Calculated properties

Compound & Space group & Method & Remark & Result \\
\hline
cubic CdO2 & Pa-3 & r2SCANh & - & calculated bandgap energy 2.84 eV \\
TiW(110) [bcc (110)]/HfSiO$_4$(101) & - & r2SCAN+rVV10 with HSE06 band edges & this method failed a lab check: a barrier's change between two metals on one substrate & n-type barrier height 2.36 eV; p-type barrier height 4.93 eV \\